Computed values

Formula	Space group	System	Method	Remark	Result
SrPt2Au3	P6/mmm	-	r²SCAN	-	reflectance at 450 nm 50 %; reflectance at 550 nm 52 %; reflectance at 633 nm 55 %; reflectance at 650 nm 57 %
SrPd6In6	Immm	-	r²SCAN	-	worst-axis resistivity scaling figure of merit ρ0 × λ 22.0 ×10⁻¹⁶ Ω m²
β-trisilicon tetranitride	-	complex of a vacancy on the Si sublattice and a Hf dopant on a Si site (VSi–HfSi)	r²SCAN	Hf_Si–v_Si(0) can rearrange into a lower defect; the host may rearrange around Hf_Si–v_Si(0); Hf_Si–v_Si can rearrange into a lower defect; v_Si can rearrange into a lower defect	complex binding energy for (Hf_Si–V_Si)[0] from Hf_Si[0] + V_Si[0] (positive means attraction) 1.88 eV
YRhPtSi2	P4/nmm	-	r²SCAN	-	average volume per atom 17 A^3/atom
Ba2MnSe3	Pnma	-	r2SCAN+rVV10	-	conduction-band effective mass along b 0.46 m₀; effective mass of electrons along the crystallographic a axis 0.68 m₀; me*[001] 0.82 m₀
LaCrRuO6	P-1	-	r2SCAN+U	-	Ru 4d orbital occupancy per atom 5.5; VBM-referenced center of mass of the occupied Ru 4d partial DOS -4.26 eV; O 2p orbital occupancy per atom 4.8; VBM-referenced center of mass of the occupied O 2p partial DOS -3.24 eV
MnFe4Al3	P4/mmm	+1% uniaxial strain parallel to [001]	LDA	doubtful	DOS within ~0.2 eV of EF 0.932 states/eV per atom; spin polarization P close to the Fermi level 56.33 %; highest spin moment of any atom 1.460 μ_B; E_MAE (easy axis > 0) 0.029 meV per atom; MAE density (easy axis if positive) 0.433 MJ/m³; element-resolved orbital moment for the most magnetic element 0.020 μ_B
Y8RuIn2	C2/m	-	r²SCAN	-	average volume per atom 28 A^3/atom
Sr4Au3Ge	Pmm2	-	r²SCAN	-	density of states at the Fermi energy 0.71 per eV per atom
InGaUBr6	P-31c	-	r2SCAN+U	-	average electron effective mass 23.00 m₀
Y6GeTe3S2	C2/m	-	r2SCAN+rVV10	-	imaginary part of the interband dielectric function at 0.5 eV 42; imaginary part of the interband dielectric function at 0.75 eV 15; imaginary part of the interband dielectric function at 1 eV 5.5; imaginary part of the interband dielectric function at 1.25 eV 3.6; imaginary part of the interband dielectric function at 1.5 eV 8.5; imaginary part of the interband dielectric function at 2 eV 8.2
Sr2In2Al	C2/m	-	r²SCAN	-	density of states at the Fermi energy 0.42 per eV per atom